Computed values

cubic Ra₂InRuO₆ (space group Fm-3m, no. 225); r2SCAN; E_hull: 0.0 meV atom⁻¹; cohesive energy (E_coh): 4.99 eV/atom; mass per unit volume: 8.83 g/cm³; DFT+SOC formation energy: -2.125 eV/atom
monoclinic Sr₆Bi₃Sb (space group P2₁/c, no. 14); r2SCAN+rVV10; E_hull: 89 meV atom⁻¹; cohesive energy (E_coh): 3.27 eV/atom; mass per unit volume: 4.98 g/cm³; DFT+SOC formation energy: -1.051 eV/atom